DFT results

r2SCAN meta-GGA run on AlPdLa2 [R3m, No. 160] finished: ΔE_f = -0.56 eV per atom
SOGGA run on ordered CdS0.4Se0.2Te0.4 [C2/m, No. 12] (remark: doubtful: it includes the strain energy of another functional's geometry) finished: ΔE_f = -0.36 eV per atom
r²SCAN+rVV10 run on Rb3Ca2PaSe6 [C2/m] finished: ΔE_f = -1.86 eV per atom
r2SCAN meta-GGA run on W3O5 [C2/m, No. 12] finished: ΔE_f = -1.86 eV per atom
HSE06 hybrid DFT run on MoHf2 [Cmcm, No. 63] finished: ΔE_f = 0.05 eV per atom
r²SCAN+rVV10 run on nitryl fluoride (NO2F) [P21/c, No. 14] finished: ΔE_f = -0.52 eV per atom
r²SCAN+rVV10 run on C10H12Br2O4 [P21/c, No. 14] finished: ΔE_f = -0.31 eV per atom
r²SCAN+rVV10 run on ZnNiBa [P4/nmm, No. 129] finished: ΔE_f = -0.07 eV per atom
r2SCAN meta-GGA run on ordered ZrAsSe0.5S0.5 [Imm2, No. 44] finished: ΔE_f = -1.33 eV per atom
r2SCAN meta-GGA run on SrCuO4 [P-1, No. 2] finished: ΔE_f = -1.29 eV per atom
HSE06 hybrid DFT run on ZrHf3O [Pm-3m, No. 221] (remark: doubtful: it includes the strain energy of another functional's geometry) finished: ΔE_f = -1.10 eV per atom
r2SCAN meta-GGA run on PtNi3 [Imm2, No. 44] finished: ΔE_f = -0.01 eV per atom
HSE06 hybrid DFT run on Ba2SrNP [P4/mmm] finished: ΔE_f = -0.73 eV per atom
r2SCAN meta-GGA run on ordered CaMg0.5Zn1.5Ag2 [P-4m2, No. 115] finished: ΔE_f = -0.20 eV per atom
PET-OMat-S (machine-learned potential) run on ZnVHf2 [P4/mmm, No. 123] finished: ΔE_f = -0.05 eV per atom
DFT (PBEsol) run on GaPd3 [P63/mmc, No. 194] finished: ΔE_f = -0.46 eV per atom
r2SCAN meta-GGA run on BaZr4N6 [Cmcm] finished: ΔE_f = -1.69 eV per atom
MS0 run on Sr2Zn2BiSbF2 [P4mm] finished: ΔE_f = -1.77 eV per atom
PET-OMAD-S (machine-learned potential) run on ordered In0.6Ga0.4As0.4Sb0.6 [Cm, No. 8] finished: ΔE_f = -0.13 eV per atom
r2SCAN meta-GGA run on GaPt2SrGe [P4/nmm, No. 129] finished: ΔE_f = -0.88 eV per atom
HSE06 hybrid DFT run on Ga2Ru2Sr [I4/mmm, No. 139] (remark: doubtful: it includes the strain energy of another functional's geometry) finished: ΔE_f = -0.19 eV per atom
r2SCAN meta-GGA run on Ba4NpTa3O12 [Im-3m] finished: ΔE_f = -3.17 eV per atom
DFT (PBEsol) run on Ni3Sb [I4/mmm, No. 139] finished: ΔE_f = -0.19 eV per atom; vs experimental value: Ni3Sb (δ, Pmmn): formation enthalpy -75.3 kJ/mol
r2SCAN meta-GGA run on AgZr2Si [P2/m, No. 10] finished: ΔE_f = -0.56 eV per atom
r²SCAN+U run on CoMg6O8 [Fm-3m, No. 225] finished: ΔE_f = -2.65 eV per atom
r²SCAN+rVV10 run on AlCdSbS [Pca21, No. 29] finished: ΔE_f = -0.55 eV per atom
r²SCAN+U+rVV10 run on C4H6MnO5 [Pna21, No. 33] finished: ΔE_f = -0.93 eV per atom
DFT (PBEsol) run on AlCuCrTi [F-43m, No. 216] finished: ΔE_f = 0.02 eV per atom
r²SCAN+rVV10 run on TlBaSn2N2 [P-3m1] finished: ΔE_f = -0.16 eV per atom
HSE06 hybrid DFT run on LaKO2 [R-3m, No. 166] finished: ΔE_f = -2.69 eV per atom
r²SCAN+D4 run on HgSb2 [I4122, No. 98] finished: ΔE_f = 0.07 eV per atom
r2SCAN meta-GGA run on Rh5Ca2Ge4 [Fmmm, No. 69] finished: ΔE_f = -0.75 eV per atom